SnSeS (P6<sub>3</sub>mc) was studied in r²SCAN+rVV10, where its magnitude of e²qQ/h at the S site equals 9.89 MHz and its highest ν<sub>NQR</sub>(S) equals 4.95 MHz.

Within r2SCAN meta-GGA, Ba<sub>2</sub>MgAl<sub>7</sub> (P-4m2) is found to have a magnitude of e²qQ/h at the Mg site of 6.07 MHz and a highest ν<sub>NQR</sub>(Mg) of 1.82 MHz.

Within r²SCAN+U, KSrMnO<sub>4</sub> (P2<sub>1</sub>2<sub>1</sub>2<sub>1</sub>) is found to have a magnitude of e²qQ/h at the Sr site of 33.7 MHz, a highest ν<sub>NQR</sub>(Sr) of 5.31 MHz, a V<sub>zz</sub>(Mn) of 1.29 ×10²¹ V/m², an EFG asymmetry (Mn) of 0.46, a magnitude of e²qQ/h at the Mn site of 10.3 MHz and a highest ν<sub>NQR</sub>(Mn) of 2.97 MHz.

BaMg<sub>2</sub>PtAl (P4/mmm) was studied in r2SCAN meta-GGA, where its magnitude of e²qQ/h at the Mg site equals 21.9 MHz, its highest ν<sub>NQR</sub>(Mg) equals 6.53 MHz, its V<sub>zz</sub>(Al) equals -6.87 ×10²¹ V/m², its EFG asymmetry (Al) equals 0.00, its magnitude of e²qQ/h at the Al site equals 24.4 MHz and its highest ν<sub>NQR</sub>(Al) equals 7.31 MHz.

Co<sub>2</sub>Ni<sub>5</sub>Pd (Pbam) was studied in r2SCAN meta-GGA, where its magnitude of e²qQ/h at the Pd site equals 12.0 MHz and its highest ν<sub>NQR</sub>(Pd) equals 3.19 MHz.

LiUI<sub>4</sub>Cl<sub>2</sub> (C2) was studied in r²SCAN+rVV10, where its magnitude of e²qQ/h at the Cl site equals 6.40 MHz and its highest ν<sub>NQR</sub>(Cl) equals 3.56 MHz.

Within r2SCAN meta-GGA, Mg2Rh4In2B (I4/mmm) is found to have a magnitude of e²qQ/h at the B site of 1.83 MHz and a highest ν<sub>NQR</sub>(B) of 0.915 MHz.

BiGaAsO<sub>6</sub> (P-31c) was studied in r2SCAN meta-GGA, where its magnitude of e²qQ/h at the Ga site equals 12.9 MHz, its highest ν<sub>NQR</sub>(Ga) equals 6.47 MHz, its V<sub>zz</sub>(As) equals 1.76 ×10²¹ V/m², its EFG asymmetry (As) equals 0.00, its magnitude of e²qQ/h at the As site equals 13.2 MHz and its highest ν<sub>NQR</sub>(As) equals 6.61 MHz.

Within r²SCAN+rVV10, C<sub>12</sub>H<sub>14</sub>Cl<sub>2</sub>N<sub>2</sub>OS (P-1) is found to have a magnitude of e²qQ/h at the S site of 34.3 MHz and a highest ν<sub>NQR</sub>(S) of 18.6 MHz.

Within r²SCAN+U, Li<sub>2</sub>MnTiO<sub>4</sub> (I-4m2) is found to have a magnitude of e²qQ/h at the Ti site of 40.7 MHz and a highest ν<sub>NQR</sub>(Ti) of 8.72 MHz.

Within r2SCAN meta-GGA, In6SbO12 (R-3) is found to have a magnitude of e²qQ/h at the Sb site of 57.1 MHz and a highest ν<sub>NQR</sub>(Sb) of 17.1 MHz.